First-principles data

Ca2Rh4GaGe3 (P-4m2)
functional: r²SCAN
average Bader volume of Ca: 13.3 Å^3
average Bader volume of Rh: 21.2 Å^3
average Bader volume of Ga: 14.9 Å^3
average Bader volume of Ge: 17.2 Å^3

LaYO3 (P21/m)
functional: r²SCAN
Frohlich constant for electrons: 2.49
Eb (electron polaron): 156 meV
polaron-renormalized electron effective mass: 1.1 mₑ
average energy of the polar longitudinal-optic modes: 61 meV

Ra2Eu(BO3)2 (C2/m)
functional: r²SCAN
size of the spin moment per europium atom with spin-orbit interaction included: 6.66 μB
net spin magnetic moment including spin–orbit interaction: 6.96 μB per formula unit

NH4Te2·NH3 (P1)
functional: r2SCAN+rVV10
n(Te 5p) per atom summed over filled states: 4.3
occupied Te 5p band center relative to the Fermi level: -2.16 eV

Bi (0001)/BeO (11−20) (wurtzite structure) interface
functional: r2SCAN+rVV10
remark: this method failed a lab check: a work of adhesion's change between two substrates
reversible work per unit area to separate the interface into two free surfaces: 0.26 J/m²
metal–substrate work of adhesion Wa (not exceeding 2σ_metal): 0.26 J/m²
angle of contact: 100 deg

MgTa5Ru6 (Immm)
functional: r²SCAN
principal EFG component Vzz at the Mg site: -0.12 ×10²¹ V/m²
EFG asymmetry (Mg): 0.20
absolute value of the nuclear quadrupole coupling constant of magnesium: 0.579 MHz
highest ν_NQR(Mg): 0.172 MHz

CaPd2Au10 (P-1), neutral Au vacancy (10-fold site), 26-atom cell, from the pure elements
functional: GGA-PBEsol
energy of formation: 0.8 eV

Al3PAsSb (P3m1)
functional: GGA-PBEsol
modulus of rigidity (Hill average): 36.43 GPa
E_VRH: 92.73 GPa
elastic stiffness coefficient c11: 122.7 GPa
elastic stiffness coefficient c12: 42.62 GPa
elastic stiffness coefficient c13: 36.51 GPa

C11H11BrO2S (Cc)
functional: r2SCAN+rVV10
average Bader volume of C: 10.1 Å^3
average Bader volume of H: 6.4 Å^3
average Bader volume of O: 16.5 Å^3
average Bader volume of S: 16.0 Å^3
average Bader volume of Br: 35.7 Å^3

YCu5S4 (Immm)
functional: r²SCAN
electron effective mass: 0.14 mₑ

Y2PtZn5 (Cmcm)
functional: r²SCAN
average Bader charge of Y: 1.74 e
average Bader charge of Pt: -1.77 e
average Bader charge of Zn: -0.34 e

Cs2BaTiSe5 (P2_1)
functional: PBE0
electronic band gap at the PBE0 level: 1.96 eV

Na2GeO2(OH)2·5H2O (P2_1)
functional: r2SCAN+rVV10
in-plane effective electron mass m*e,∥: 0.55 mₑ
electron effective mass mn* (density of states): 0.54 mₑ
effective density of states in the conduction band at room temperature: 9.8e+18 per cm³
E_CB2 − E_CB1: 1.56 eV
effective mass (holes): 16 mₑ
in-plane effective mass of holes: 25 mₑ

skutterudite Co2Ge3S3 (R-3), (10-11) surface, ending in GeS2 over Ge, from the bulk band edges
functional: HSE
surface ionization potential: 4.8 eV

Pt3TeS3Se2 (P3m1), P substituting for S (site 1 of 3), 1 in 12
functional: r2SCAN+D3(BJ)
electronic density of states near the Fermi level (within about 0.4 eV): 0.168 states/eV per atom

Cu5Sn2Te7 (C2)
functional: r2SCAN+rVV10
remark: metallic, and in good metals electrons carry most of the heat
bulk-to-shear modulus ratio: 2.71
longitudinal sound velocity: 3.69 km/s
shear-wave speed cs: 1.84 km/s
average speed of sound: 2.06 km/s
Debye temperature θD: 203 K
minimum lattice thermal conductivity κ_min: 0.45 W/(m K)